{"compound": "RuF2Cl2", "space_group": "Cmmm", "method": "LDA", "remark": "not the ground state", "net magnetization [μB/atom]": 0.37}
{"compound": "CaNb₄Pd₂", "space_group": "P1̄", "method": "r²SCAN", "net magnetization [μB/atom]": 0.00}
{"compound": "CoC₂PO₄NH₆", "space_group": "P1̄", "method": "r2SCAN+rVV10", "net magnetization [μB/atom]": 0.00}
{"compound": "Ti₅Ga₃", "space_group": "I4/mcm", "method": "HISS", "net magnetization [μB/atom]": 0.45}
{"compound": "Fe₂Co₅Ni₅", "space_group": "C2/m", "method": "PBEsol", "net magnetization [μB/atom]": 1.37}
{"compound": "WFe₃Si₂", "space_group": "P4/mmm", "method": "r²SCAN", "net magnetization [μB/atom]": 0.00}
{"compound": "Fe₅Pt₄", "space_group": "I4/mmm", "method": "r²SCAN", "net magnetization [μB/atom]": 1.88}
{"compound": "CsK₂Cr₃Te₆", "space_group": "C2/m", "system": "FM state", "method": "LDA+U", "net magnetization [μB/atom]": 0.75}
{"compound": "K2NaCl3", "space_group": "P-3m1", "method": "HSE06", "net magnetization [μB/atom]": 0.00}
{"compound": "InNbO₃", "space_group": "R3̄", "method": "r²SCAN", "net magnetization [μB/atom]": 0.00}
{"compound": "Cu₂CdSiS₄", "space_group": "Pmc2₁", "method": "HSE06", "net magnetization [μB/atom]": 0.00}
{"compound": "PdCrO₄(100) surface", "space_group": "I4₁md", "system": "film 9.5 angstroms in thickness", "method": "HSE06", "net magnetization [μB/atom]": 0.22}